D022 NbAl3 in I4/mmm; LDA; unit cell volume: 122.1 Å³; number of formula units Z: 2; volume per atom: 15.27 Å³